Calculated properties

r2SCAN predicts that triclinic Sr2V2O7 has a m_e* at 32° from b of 4.8 m₀ and an effective electron mass at 32° to the a* axis of 28 m₀.

r²SCAN+U gives ordered Mg0.5Zn0.5V2O5 in Amm2 (evaluated at temperature T = 600 K) a lattice thermal conductivity κ_L in the a direction of 2.1 W/mK, a lattice thermal conductivity κ_l in the b direction of 3.0 W/mK and a lattice thermal conductivity along the c axis of 1.7 W/mK.

r2SCAN predicts that tantalum silicide (Ta3Si) in Pnma has a main component V_zz of the EFG tensor at Si of 1.09 ×10²¹ V/m² and a Si quadrupolar asymmetry parameter η_Q of 0.52.

r2SCAN predicts that the (0001) facet of scandium titanium iron silicide (ScTiFe3Si) in P63mc has a surface energy per unit area of 2.20 J/m^2.

HSE06 gives Hg1 In1 S6 Sc1 Sn1 in P2/c a calculated bandgap of 2.00 eV.

r²SCAN+rVV10 with HSE06 band edges gives a N monovacancy (VN) in Cs2 H12 N6 Sn1 in P-3 (at the chemical potentials of the host's decomposition phases) a defect formation energy with E_F halfway between the VBM and CBM of 0.95 eV.

r²SCAN+U predicts that langasite Ba3Co3(TeO6)(PO4)2 has an rms vibrational amplitude of barium in the c direction at 298 K of 0.097 Å, a r.m.s. amplitude of thermal vibration of Ba transverse to the c-axis at T = 298 K of 0.095 Å, an rms vibrational amplitude of cobalt in the c direction at 298 K of 0.085 Å, a r.m.s. amplitude of thermal vibration of Co transverse to the c-axis at T = 298 K of 0.095 Å, an rms vibrational amplitude of phosphorus in the c direction at 298 K of 0.078 Å and a r.m.s. amplitude of thermal vibration of P transverse to the c-axis at T = 298 K of 0.082 Å.

HISS gives lead carbide (Pb2C) in I-4m2 a minimum optical phonon frequency ω_min at the Γ point (imaginary modes negative) of -30.39 cm⁻¹.

PBEsol gives Nd3Cu4Sn2Ge2 in Immm a ρ(300 K) of 22.8 uOhm cm.

r²SCAN+rVV10 gives thallium cadmium telluride (Tl2Cd7Te10) in C2 a ρ_calc of 6.13 g cm⁻³, a ΔE vs. competing phases of 37 meV per atom and an atomisation energy per atom of 2.46 eV/atom.

r2SCAN gives strontium tungsten oxide (Sr7W4O19) in C2/m an enthalpy of formation of -2.95 eV/atom.

r²SCAN+rVV10 gives Cmcm CaAg(111) on Fm-3m PbS(100) (remark: this method failed a lab check: work of separation) a work of separation W_sep of 1.15 J/m^2.

r²SCAN+rVV10 gives C12H18FeO6Sn in P-1 an energy above the convex hull of 180 meV per atom, an atomisation energy per atom of 4.62 eV/atom, a ρ_calc of 1.85 g cm⁻³ and a formation energy per atom including spin-orbit coupling of -0.409 eV/atom.

r2SCAN predicts that Ag2 Cu1 P1 S4 in I-4 has an enthalpy of formation of -0.31 eV/atom.

r2SCAN gives YNiRhIn in F-43m a partial DOS of Y 4d states at E_F per eV and Y atom of 0.49, a partial DOS of Ni 3d states at E_F per eV and Ni atom of 1.09, a partial DOS of Rh 4d states at E_F per eV and Rh atom of 0.80, a partial DOS of In 5s states at E_F per eV and In atom of 0.038 and a partial DOS of In 5p states at E_F per eV and In atom of 0.55.

PBEsol gives the Mg-Y-Cu compound MgYCu2 in P4/mmm a DOS near E_F (about ±0.2 eV) of 0.536 states/eV per atom, a Fermi-surface average of v_F of 5.720 10⁵ m/s, a Voigt–Reuss–Hill shear modulus of 31.55 GPa, a Young's modulus (Voigt–Reuss–Hill average) of 82.64 GPa, an elastic stiffness coefficient c11 of 96.15 GPa and an elastic stiffness coefficient c12 of 59.06 GPa.

r2SCAN gives chromium zirconium titanium sulfide (CrZrTi2S6) in R3 a bulk modulus K of 89 GPa.

HSE06 gives Co6 F7 O5 in P1 a size of the largest magnetic moment inside any cobalt atomic sphere of 3.03 μB and a size of the largest magnetic moment inside any oxygen atomic sphere of 0.33 μB.

r2SCAN predicts that Sr2InN in Cmcm has a bulk modulus K of 39 GPa.

r2SCAN gives the V-Rh-Al compound VRh3Al2 in P4/mmm a largest sphere-integrated spin magnetic moment of 1.15 μB.

r²SCAN+D3(BJ)-ATM gives C4 Cu1 Ga1 N1 P3 in R3m an atomic volume of 25.3 Å^3/atom.

r2SCAN predicts that lanthanum bismuth oxide (LaBiO3) in Pnma (evaluated at temperature T = 300 K) has a lattice thermal conductivity κ_L in the a direction of 3.2 W/mK, a lattice thermal conductivity κ_l in the b direction of 3.6 W/mK and a lattice thermal conductivity along the c axis of 3.5 W/mK.

r2SCAN predicts that terbium vanadium oxide (TbVO4) in I41/amd has a largest eigenvalue of κ_lat (r2SCAN, phonon BTE, T = 300 K) of 10.03 W/mK.

HSE06 gives the Cd-Sc-Pd compound Cd2ScPd2 in C2/m a minimum optical phonon frequency ω_min at the Γ point (imaginary modes negative) of 66.25 cm⁻¹.

LDA gives α-Zn2V2O7 in C2/c (applied [010]–[100] shear of +2.25%) a calculated minimum direct band gap of 2.607 eV.

r²SCAN with HSE06 band edges predicts that Li on Mg's site in dolomite CaMg(CO3)2 in R-3 (in the growth that favours it most) (remark: further charges may be stable) has a charge-state 0 formation energy (E_F at the VB maximum) of 1.21 eV and a charge-state -1 formation energy (E_F at the VB maximum) of 3.09 eV.

PBEsol gives NiAs-type IrSn (at 6 GPa) a DOS near E_F (about ±0.2 eV) of 0.369 states/eV per atom and a Fermi-surface average of v_F of 8.192 10⁵ m/s.

r²SCAN + SOC predicts that p-type carriers in B4 Bi2 Ca1 O10 in P-1 has a (PF/τ)_max (300 K) of 10 ×10¹⁰ W/(m K² s), a (PF/τ)_max (600 K) of 9.2 ×10¹⁰ W/(m K² s) and a (PF/τ)_max (900 K) of 8.5 ×10¹⁰ W/(m K² s).

HSE06 predicts that the La-H pair (La_Al–H_i) in α-Al2O3 has a (+/2+) charge transition level above the VBM of 0.43 eV, a (+/2+) charge transition level below the CBM of 7.68 eV, a (-/+) charge transition level above the VBM of 5.64 eV and a (-/+) charge transition level below the CBM of 2.46 eV.

r2SCAN predicts that Zr3Pd4Bi2Sb2 in I-42m has a zirconium 4d occupation number per atom of 2.9, a mean energy of the filled zirconium 4d states measured from the valence band edge of -2.26 eV, a palladium 4d occupation number per atom of 9.2, a mean energy of the filled palladium 4d states measured from the valence band edge of -3.66 eV, a bismuth 6s occupation number per atom of 1.7 and a mean energy of the filled bismuth 6s states measured from the valence band edge of -11.32 eV.

r²SCAN + SOC gives p-type carriers in barium palladium telluride (BaPdTe) in I41md (remark: The undoped crystal's own electrons and holes change the coefficient by 10 μV/K or more up to 10¹⁸ per cm³ at 600 K and up to 10¹⁹ at 900 K, and the second set's often at heavier doping and lower temperature too. Those values hang on the gap, and on giving electrons and holes the same relaxation time. r2SCAN usually makes a gap too narrow. HSE06 gives these bands a gap of 1.08 eV) a Seebeck coefficient at 600 K and a carrier concentration of 1e+18 cm⁻³ of 573 μV K⁻¹, a Seebeck coefficient at 600 K and a carrier concentration of 1e+19 cm⁻³ of 450 μV K⁻¹, a Seebeck coefficient at 600 K and a carrier concentration of 1e+20 cm⁻³ of 258 μV K⁻¹ and a Seebeck coefficient at 600 K and a carrier concentration of 1e+21 cm⁻³ of 96 μV K⁻¹.

r²SCAN+rVV10 gives Ta (110) deposited on ZnPtF6 (01-12) (remark: this method failed a lab check: work of separation) a work of separation W_sep of 5.35 J/m^2.